Calculated properties

| compound | space group | functional | result | expt. |
|---|---|---|---|---|
| C6N3S2F8 | P-1, #2 | r2SCAN+rVV10 shifted to the HSE06 gap | long-wavelength index of refraction 1.99; ion-clamped dielectric constant 3.97; long-wavelength Δn 0.440; birefringence value (Δn) at λ = 589 nm 2.055; energy at which direct absorption first reaches 1 per micrometre 1.31 eV | - |
| Ba2SrTeO6 | C2/m | r2SCAN shifted to the HSE06 gap | long-wavelength index of refraction 1.87; ion-clamped dielectric constant 3.50; 589 nm refractive index 1.90; long-wavelength Δn 0.013; birefringence value (Δn) at λ = 589 nm 0.013; constringence 47 | - |
| Y2P4O13 | C222_1, #20 | r2SCAN shifted to the HSE06 gap | long-wavelength index of refraction 1.60; ion-clamped dielectric constant 2.57; 589 nm refractive index 1.61; long-wavelength Δn 0.034; birefringence value (Δn) at λ = 589 nm 0.035; constringence 74 | - |
| CsLaSiO4 | P2_1/m, #11 | r2SCAN shifted to the HSE06 gap | long-wavelength index of refraction 1.71; ion-clamped dielectric constant 2.92; 589 nm refractive index 1.73; long-wavelength Δn 0.041; birefringence value (Δn) at λ = 589 nm 0.044; constringence 52 | - |
| CsLiBaBr4 | P2_1/m, #11 | r2SCAN+rVV10 shifted to the HSE06 gap | long-wavelength index of refraction 1.75; ion-clamped dielectric constant 3.06; 589 nm refractive index 1.78; long-wavelength Δn 0.026; birefringence value (Δn) at λ = 589 nm 0.027; constringence 36 | - |
| K3Sm2YSe6 | C2/m, #12 | r2SCAN+rVV10 shifted to the HSE06 gap | long-wavelength index of refraction 2.28; ion-clamped dielectric constant 5.21; 589 nm refractive index 2.43; long-wavelength Δn 0.128; birefringence value (Δn) at λ = 589 nm 0.178; constringence 11 | - |
| SrCaGa4O8 | Imm2 | r2SCAN shifted to the HSE06 gap | long-wavelength index of refraction 1.76; ion-clamped dielectric constant 3.08; 589 nm refractive index 1.78; long-wavelength Δn 0.042; birefringence value (Δn) at λ = 589 nm 0.046; constringence 39 | - |
| LiSrLaS3 | Pnma, #62 | r2SCAN shifted to the HSE06 gap | long-wavelength index of refraction 2.30; ion-clamped dielectric constant 5.30; 589 nm refractive index 2.42; long-wavelength Δn 0.034; birefringence value (Δn) at λ = 589 nm 0.049; constringence 14 | - |
| GeTe | Cmcm | r2SCAN+rVV10 shifted to the HSE06 gap | long-wavelength index of refraction 6.63; ion-clamped dielectric constant 43.9; long-wavelength Δn 3.929; birefringence value (Δn) at λ = 589 nm 2.151; energy at which direct absorption first reaches 1 per micrometre 0.82 eV; theoretical blueshift of the absorption onset from the bandgap 0.32 eV | GeTe (R3m): electronic permittivity = 36 (295 K); GeTe (distorted rock-salt, R3m): refractive index = 6 (electronic part, low-frequency (long-wavelength) limit) |
| Mg2CoTa2O8 | C2/c, #15 | r2SCAN+U shifted to the HSE06 gap | long-wavelength index of refraction 1.99; ion-clamped dielectric constant 3.97; 589 nm refractive index 2.03; long-wavelength Δn 0.043; birefringence value (Δn) at λ = 589 nm 0.045; constringence 36 | - |
| ZnFeO3 | P-1, #2 | r2SCAN+U shifted to the HSE06 gap | long-wavelength index of refraction 2.75; ion-clamped dielectric constant 7.56; 589 nm refractive index 3.72; long-wavelength Δn 0.757; birefringence value (Δn) at λ = 589 nm 1.397; energy at which direct absorption first reaches 1 per micrometre 2.08 eV | - |
| TbDyCu2O2Se2 | P4mm, #99 | r2SCAN shifted to the HSE06 gap | long-wavelength index of refraction 2.59; ion-clamped dielectric constant 6.69; 589 nm refractive index 2.77; long-wavelength Δn 0.086; birefringence value (Δn) at λ = 589 nm 0.139; energy at which direct absorption first reaches 1 per micrometre 2.46 eV | - |
| C16H16BrNO2 | P-1, #2 | r2SCAN+rVV10 shifted to the HSE06 gap | long-wavelength index of refraction 1.77; ion-clamped dielectric constant 3.12; 589 nm refractive index 1.80; long-wavelength Δn 0.211; birefringence value (Δn) at λ = 589 nm 0.241; constringence 28 | - |
| ordered K0.75Na0.25Br | Cmmm, #65 | r2SCAN+rVV10 shifted to the HSE06 gap | long-wavelength index of refraction 1.63; ion-clamped dielectric constant 2.66; 589 nm refractive index 1.65; long-wavelength Δn 0.001; birefringence value (Δn) at λ = 589 nm 0.001; constringence 38 | - |
| C17H15BF2N2O2 | P-1, #2 | r2SCAN+rVV10 shifted to the HSE06 gap | long-wavelength index of refraction 2.04; ion-clamped dielectric constant 4.15; 589 nm refractive index 2.52; long-wavelength Δn 1.114; birefringence value (Δn) at λ = 589 nm 2.066; energy at which direct absorption first reaches 1 per micrometre 2.53 eV | - |
| Sr3VSi2O8 | P-3m1, #164 | r2SCAN+U shifted to the HSE06 gap | long-wavelength index of refraction 1.79; ion-clamped dielectric constant 3.19; 589 nm refractive index 1.81; long-wavelength Δn 0.028; birefringence value (Δn) at λ = 589 nm 0.029; constringence 49 | - |
| RuSeS | Fdd2, #43 | r2SCAN shifted to the HSE06 gap | long-wavelength index of refraction 3.74; ion-clamped dielectric constant 14.0; 589 nm refractive index 4.70; long-wavelength Δn 0.297; birefringence value (Δn) at λ = 589 nm 0.808; energy at which direct absorption first reaches 1 per micrometre 2.06 eV | - |
| Ba2ZnS3 | Pnma, #62 | r2SCAN+rVV10 shifted to the HSE06 gap | long-wavelength index of refraction 2.24; ion-clamped dielectric constant 5.03; 589 nm refractive index 2.34; long-wavelength Δn 0.043; birefringence value (Δn) at λ = 589 nm 0.052; constringence 17 | - |
| PuWO6 | R-3 | r2SCAN shifted to the HSE06 gap | long-wavelength index of refraction 2.54; ion-clamped dielectric constant 6.43; 589 nm refractive index 2.82; long-wavelength Δn 0.149; birefringence value (Δn) at λ = 589 nm 0.282; energy at which direct absorption first reaches 1 per micrometre 2.24 eV | - |
| lithium metahafnate | C2/c, #15 | r2SCAN shifted to the HSE06 gap | long-wavelength index of refraction 1.89; ion-clamped dielectric constant 3.57; 589 nm refractive index 1.92; long-wavelength Δn 0.055; birefringence value (Δn) at λ = 589 nm 0.058; constringence 49 | - |
| Mg2ScMoO6 | P1, #1 | r2SCAN+U shifted to the HSE06 gap | long-wavelength index of refraction 2.14; ion-clamped dielectric constant 4.60; 589 nm refractive index 2.28; long-wavelength Δn 0.064; birefringence value (Δn) at λ = 589 nm 0.219; energy at which direct absorption first reaches 1 per micrometre 2.02 eV | - |
| C14H10O6S | P2_1/m, #11 | r2SCAN+rVV10 shifted to the HSE06 gap | long-wavelength index of refraction 1.83; ion-clamped dielectric constant 3.37; 589 nm refractive index 1.90; long-wavelength Δn 0.156; birefringence value (Δn) at λ = 589 nm 0.166; constringence 18 | - |
| bismuth sulphate | P2_1/c, #14 | r2SCAN shifted to the HSE06 gap | long-wavelength index of refraction 1.76; ion-clamped dielectric constant 3.11; 589 nm refractive index 1.79; long-wavelength Δn 0.016; birefringence value (Δn) at λ = 589 nm 0.017; constringence 38 | - |
| Tl3CeBi3S8 | R-3m | r2SCAN shifted to the HSE06 gap + spin-orbit coupling | long-wavelength index of refraction 3.25; ion-clamped dielectric constant 10.6; 589 nm refractive index 4.01; long-wavelength Δn 0.037; birefringence value (Δn) at λ = 589 nm 0.018; energy at which direct absorption first reaches 1 per micrometre 1.41 eV | - |
| BaMgMnS3 | Cmcm, #63 | r2SCAN shifted to the HSE06 gap | long-wavelength index of refraction 2.25; ion-clamped dielectric constant 5.07; 589 nm refractive index 2.35; long-wavelength Δn 0.041; birefringence value (Δn) at λ = 589 nm 0.055; constringence 16 | - |
| yttrium oxyselenide | I4/mmm, #139 | r2SCAN shifted to the HSE06 gap | long-wavelength index of refraction 2.32; ion-clamped dielectric constant 5.40; 589 nm refractive index 2.43; long-wavelength Δn 0.201; birefringence value (Δn) at λ = 589 nm 0.261; constringence 16 | - |
| europium vanadate | I4_1/a, #88 | r2SCAN shifted to the HSE06 gap | long-wavelength index of refraction 2.17; ion-clamped dielectric constant 4.70; 589 nm refractive index 2.27; long-wavelength Δn 0.090; birefringence value (Δn) at λ = 589 nm 0.117; constringence 11 | - |
| CsInGa2Cl8 | P-3 | r2SCAN+rVV10 shifted to the HSE06 gap | long-wavelength index of refraction 1.75; ion-clamped dielectric constant 3.05; 589 nm refractive index 1.78; long-wavelength Δn 0.022; birefringence value (Δn) at λ = 589 nm 0.025; constringence 28 | - |
| CrPuO6 | C2 | r2SCAN+rVV10 shifted to the HSE06 gap | long-wavelength index of refraction 2.19; ion-clamped dielectric constant 4.80; 589 nm refractive index 2.29; long-wavelength Δn 0.418; birefringence value (Δn) at λ = 589 nm 0.514; constringence 14 | - |
| Cs2Na(NH2)3 | P4_2/m, #84 | r2SCAN shifted to the HSE06 gap | long-wavelength index of refraction 1.60; ion-clamped dielectric constant 2.54; 589 nm refractive index 1.63; long-wavelength Δn 0.012; birefringence value (Δn) at λ = 589 nm 0.014; constringence 23 | - |
| NbSeS | P6_3mc, #186 | r2SCAN+rVV10 shifted to the HSE06 gap | long-wavelength index of refraction 4.70; ion-clamped dielectric constant 22.1; 589 nm refractive index 2.87; long-wavelength Δn 1.726; birefringence value (Δn) at λ = 589 nm 0.717; energy at which direct absorption first reaches 1 per micrometre 0.64 eV | - |
| CuPtF6 | Cc, #9 | r2SCAN shifted to the HSE06 gap | long-wavelength index of refraction 1.81; ion-clamped dielectric constant 3.27; 589 nm refractive index 1.86; long-wavelength Δn 0.057; birefringence value (Δn) at λ = 589 nm 0.067; constringence 21 | - |